## NaAcCl4 (I4_1/amd, #141)
r2SCAN+rVV10 results
cell volume: 663.4 Å³
number of formula units Z: 4

## TaNi2 (P6/mmm)
HISS results
cell volume: 38.03 Å³
number of atoms in the cell: 3

## La4SbTe2Se (P2/m)
r2SCAN meta-GGA results
cell volume: 264.7 Å³
number of atoms in the cell: 8
volume per atom: 33.08 Å³

## Re5Ga (Cmmm, #65)
HSE06 hybrid DFT results
cell volume: 174.4 Å³
number of atoms in the cell: 12
volume per atom: 14.53 Å³

## MnCoSi2 (P21)
r2SCAN meta-GGA results
cell volume (8 atoms): 88.88 Å³

## ScZr3N (Pm-3m)
DFT (PBEsol) results
cell volume: 92.10 Å³
number of atoms in the cell: 5
volume per atom: 18.42 Å³

## Fe13Ge3 (Pm-3m)
r2SCAN meta-GGA results
cell volume (Z = 1): 192.3 Å³
volume per atom: 12.02 Å³

## ordered Mg0.25Cd0.25Zn0.5Te (Fmm2, #42)
SG4 results
cell volume (32 atoms): 982.4 Å³

## PdPt6 (C2/m, #12)
EAM (force field) results
cell volume (Z = 2): 209.6 Å³

## HfZr2O6 (P-3m1, #164)
r2SCAN meta-GGA results
cell volume: 97.88 Å³
number of formula units Z: 1

## MgGeS2 (R-3m, #166)
DFT (PBEsol) results
cell volume (hexagonal axes): 222.9 Å³
number of formula units Z: 3

## SmCuP2 (I4/mmm)
DFT (PBE) results
cell volume (16 atoms): 283.5 Å³

## GeIBr2 (C2/m, #12)
PET-OMAD-S+D3(BJ) (machine-learned potential) results
cell volume (16 atoms): 542.8 Å³
volume per atom: 33.92 Å³

## ScLa2 (I4/mmm, #139)
DFT (PBEsol) results
cell volume: 183.1 Å³
number of formula units Z: 2
volume per atom: 30.51 Å³

## GaInNAs (Pmn21)
DFT (PBEsol) results
cell volume: 148.9 Å³
number of atoms in the cell: 8

## ordered Hf0.5Ti0.5N (P-3m1, #164)
r2SCAN meta-GGA results
cell volume (4 atoms): 43.94 Å³